First-principles data

When Na₇Co₂O₆ [C2/c] is calculated with BLYP, the enthalpy of formation is -1.43 eV atom⁻¹.
When Y₂NbC₂ [P3̄m1] is calculated with vdW-DF3-opt2, the enthalpy of formation is -0.50 eV atom⁻¹.
We ran r2SCAN+rVV10 on SnIrO₄ [P2/c] and found that its enthalpy of formation is -1.33 eV atom⁻¹.
We ran r2SCAN on LiMgGaP₂ [Fdd2] and found that its enthalpy of formation is -0.67 eV atom⁻¹.